Calculated properties

With r2SCAN+rVV10 shifted to the HSE06 gap, we obtain for C4H5F2NO2 in P21/c, no. 14 a long-wavelength refractive index of 1.56, a high-frequency dielectric constant of 2.45, a 589 nm refractive index of 1.58, a long-wavelength Δn of 0.078, an optical birefringence at 589 nm of 0.082 and a ν_d of 68.